- BeNa₂SiSe₄ (C2): r²SCAN magnetic moment per formula unit 0.00 μB
- VTcBr6 (P31m): r²SCAN+U+rVV10 magnetic moment per formula unit 0.00 μB
- GaNa₃P₂ (Ibam): r²SCAN magnetic moment per formula unit 0.00 μB
- WV₇Sn₃GdO₂₈ (P1): r²SCAN (remark: the magnetic order is undecided) magnetic moment per formula unit 7.00 μB
- Na2Bi (P6/mmm): r²SCAN magnetic moment per formula unit 0.00 μB
- PuBr3 (Cmcm): r²SCAN+D3(BJ) (remark: another spin order may be lower) magnetic moment per formula unit 5.0 μB
- Zr3Nb11N (P4/mmm): r²SCAN magnetic moment per formula unit 0.00 μB
- RuNaF₆ (P312): r²SCAN (remark: another spin order may be lower) magnetic moment per formula unit 3.00 μB
- BaCo3Mn4O12 (Im-3): PBE+U (remark: another spin order may be lower) magnetic moment per formula unit 21.0 μB
- cubic caesium antimonide: r²SCAN+rVV10 magnetic moment per formula unit 0.00 μB
- Fe2PdZn (P4/mmm): GGA-PBEsol (remark: not the ground state) magnetic moment per formula unit 0.00 μB
- VSnS₃Se (P3m1): LAK (remark: another spin order may be lower) magnetic moment per formula unit 1.03 μB
- Mg₃GeS₄ (Cmmm): r²SCAN+rVV10 magnetic moment per formula unit 0.00 μB
- Sc₂FeMnO₆ (P31m): r²SCAN magnetic moment per formula unit 0.00 μB
- Ni₂Co₂Cu (C2/m): HSEsol (remark: doubtful: the cell isn't fully relaxed; another spin order may be lower) magnetic moment per formula unit 5.50 μB
- TiS2 (Pnma): GGA-PBE magnetic moment per formula unit 0.00 μB
- rubidium hexafluorobismuthate (Fm-3m): r²SCAN magnetic moment per formula unit 0.00 μB
- triclinic CuWO4 (P-1): vdW-DF2 (remark: in its own antiferromagnetic order) magnetic moment per formula unit 0.00 μB
- Ta₄FeS₈ (P6₃/mmc): GGA-PBEsol magnetic moment per formula unit 0.00 μB
- Hg₃Na (Pm-3m): r²SCAN magnetic moment per formula unit 0.00 μB
- TiZn₂GeO₆ (R3): r²SCAN magnetic moment per formula unit 0.00 μB
- arsenic(III) sulfide (R-3m): vdW-DF-cx magnetic moment per formula unit 0.00 μB
- SnVMo₂S₈ (Imm2): r²SCAN+D3(BJ) (remark: another spin order may be lower) magnetic moment per formula unit 1.23 μB
- W₂Mg₃B₁₀ (P6/mmm): GGA-PBE magnetic moment per formula unit 0.00 μB
- Zn₁₂CuMn₂ (Pmmm): r²SCAN magnetic moment per formula unit 0.00 μB
- KTcAgH9 (Amm2): r²SCAN magnetic moment per formula unit 0.00 μB
- FeCe₃C₃ (Cmcm): r²SCAN magnetic moment per formula unit 2.97 μB
- FeBi₂KO₆ (R3): HSE magnetic moment per formula unit 0.00 μB
- CdTeI (C2/m): r²SCAN+rVV10 magnetic moment per formula unit 0.00 μB
- 2H-SnS2 (P-3m1): r²SCAN+rVV10 magnetic moment per formula unit 0.00 μB
- Ba₈Sr₇PbO₃₂ (P1): r²SCAN magnetic moment per formula unit 0.00 μB
- VHf₂LiF₁₁ (C2/m): r²SCAN+U magnetic moment per formula unit 0.00 μB